Computed values

Calculations on tetragonal CaBiWO4(AsO4) (I-4, tetragonal) with DFT-HSE06 yield a total spin moment per formula unit of 0.00 μB.